hexagonal Zr₃Cu₄Ge₂ [P-62m] by r²SCAN => intraband plasma frequency Ω_p 2.1 eV, rms electron speed at E_F 0.27 ×10⁶ m/s, ħω_ln 17 meV, coupling-weighted RMS phonon energy 20 meV, λ⟨ω²⟩ 110 meV², energy below which phonons contribute 50% of the EPC constant λ 18 meV